DFT results

## F8 K2 Pa1 Tl1 (No. 119)
r2SCAN meta-GGA results
E_hull: 6 meV atom⁻¹
cohesive energy E_c: 4.89 eV atom⁻¹
calculated density: 5.13 g/cm³
ΔH_f (incl. SOC): -3.448 eV atom⁻¹

## Cs3 La1 Se9 U2 (No. 164)
r2SCAN+rVV10 results
main component V_zz of the EFG tensor at La: -1.70 ×10²¹ V/m²
asymmetry parameter of the electric field gradient at La: 0.00
La quadrupolar coupling constant C_Q (absolute value): 8.47 MHz
highest ν_NQR(La): 1.81 MHz

## Zr5CoPb3 (P63/mcm)
r2SCAN+SOC results
orbital contribution to the Co magnetic moment with spins oriented along the c axis: 0.078 μ_B
cobalt orbital moment m_orb for S ∥ a: 0.065 μ_B

## Co1 Ni1 Ta4 (No. 124)
r2SCAN meta-GGA results
Ta 5d partial density of states at the Fermi level per eV per Ta atom: 0.93
Co 3d partial density of states at the Fermi level per eV per Co atom: 0.65
Ni 3d partial density of states at the Fermi level per eV per Ni atom: 0.38

## SrCa2Ga (Pnma)
r2SCAN meta-GGA results
mean Sr Bader volume: 27.9 Å3
mean Ca Bader volume: 23.1 Å3
mean Ga Bader volume: 69.2 Å3

## Mg2 Pb1 S4 Sn1 (No. 10)
DFT (PBEsol) results
harmonic average of the effective mass of holes over crystal directions: 0.321 m_e
Hill-averaged shear modulus G_H: 35.17 GPa
E_VRH: 90.08 GPa
polycrystalline Poisson's ratio ν (Hill average): 0.281
isotropic aggregate V_P: 4.840 km/s
transverse sound velocity v_t of the polycrystalline aggregate: 2.673 km/s

## VNi₂ contact on c-BN (110)
r2SCAN meta-GGA results
areal energy density of the interface: 3.46 J/m^2

## Cs1 Ge1 Sb1 (No. 156)
DFT-LDA results
atomic volume: 33.4 Å^3/atom

## CaPbGeO5 (C2/c)
r2SCAN shifted to the HSE06 gap results
long-wavelength refractive index: 1.95
electronic dielectric constant: 3.79
refractive index at 589 nm: 2.01
long-wavelength Δn: 0.042
Δn(589 nm): 0.044
reciprocal dispersive power: 21

## Br1 Cs1 O3 (No. 160)
r2SCAN meta-GGA results
m_n* parallel to the (001) plane: 1.1 m_e
electron effective mass along the c axis: 1.0 m_e

## Cl6 Sr2 V1 (No. 14)
r2SCAN+U+rVV10 results
N_V (300 K): 3e+20 cm⁻³
splitting between the top valence band and the next same-spin band: 0.00 eV
depth of the opposite-spin valence-band top below the VBM: 2.28 eV

## Ta6WRh (I4/mmm)
r2SCAN meta-GGA results
optical absorption per unit volume of a small spherical particle in water between 400 and 700 nm: 12 μm²/μm³
optical absorption per unit volume of a small spherical particle in water between 700 and 1350 nm: 3.7 μm²/μm³

## Cu1 Mg5 O6 (No. 12)
r2SCAN meta-GGA results
magnetic transition temperature (MFA): 20 K
T_CW: -18 K

## Ir2 Pd1 Sc3 (No. 123)
r2SCAN meta-GGA results
optical absorption per unit volume of a small spherical particle in water between 400 and 700 nm: 23 μm²/μm³
optical absorption per unit volume of a small spherical particle in water between 700 and 1350 nm: 4.8 μm²/μm³

## ordered Sr₀.₇₅Ca₀.₂₅SnO₃ (No. 6)
r2SCAN meta-GGA results
second-order elastic constant C11: 268 GPa
second-order elastic constant C12: 112 GPa
second-order elastic constant C13: 113 GPa
second-order elastic constant C22: 277 GPa
second-order elastic constant C23: 101 GPa
second-order elastic constant C33: 270 GPa

## Ag2BrI (P42cm)
MS-B86bl results
theoretical energy band gap: 2.22 eV

## Ge1 Nb3 (No. 86)
r2SCAN meta-GGA results
4d orbital population per Nb atom (occupied states): 4.2
band center ε_4d − E_F of occupied Nb states: -2.01 eV
4s orbital population per Ge atom (occupied states): 1.2
band center ε_4s − E_F of occupied Ge states: -9.56 eV
4p orbital population per Ge atom (occupied states): 2.9
band center ε_4p − E_F of occupied Ge states: -3.49 eV

## Fr2KDyCl6 (Fm-3m)
r2SCAN+rVV10 results
density of states effective mass for electrons: 0.40 m_e
effective density of states in the conduction band at 300 K: 6.3e+18 cm⁻³
energy separation to the next conduction band: 0.08 eV
m_h*: 3.2 m_e
hole DOS effective mass: 11 m_e
N_V (300 K): 9.4e+20 cm⁻³

## Ga2 Mn6 Sn4 Zr1 (No. 191)
r2SCAN meta-GGA results
maximum spin moment within an atomic sphere: 3.63 μ_B
energy by which the best altermagnetic configuration is favored over the best non-altermagnetic one: -81 meV per magnetic atom

## Bi1 Br6 K1 Mg1 (No. 149)
r2SCAN+rVV10 results
bulk-to-shear modulus ratio: 2.56
longitudinal wave speed c_L: 2.57 km/s
v_t: 1.30 km/s
Debye-averaged speed of sound: 1.46 km/s
T_Debye: 134 K
κ_min: 0.27 W/mK

## Au2 La5 Sb1 (No. 140)
r2SCAN meta-GGA results
nearest-neighbour La–Au distance: 3.17 Å
nearest-neighbour La–Sb distance: 3.42 Å

## B2 Gd1 Ir3 (No. 191)
r2SCAN meta-GGA results
heat of formation: -0.74 eV atom⁻¹

## Ni2 Rh2 Si4 Y3 (No. 71)
r2SCAN meta-GGA results
Y 4d partial density of states at the Fermi level per eV per Y atom: 0.59
Ni 3d partial density of states at the Fermi level per eV per Ni atom: 0.41
Rh 4d partial density of states at the Fermi level per eV per Rh atom: 0.22
Si 3p partial density of states at the Fermi level per eV per Si atom: 0.29

## Li₃VO₄·8H₂O (No. 1)
r2SCAN meta-GGA results
remark: signs depend on the cell's orientation
frequency-doubling coefficient d33: -0.29 pm/V
frequency-doubling coefficient d16: 0.23 pm/V
frequency-doubling coefficient d32: -0.23 pm/V
frequency-doubling coefficient d14: -0.03 pm/V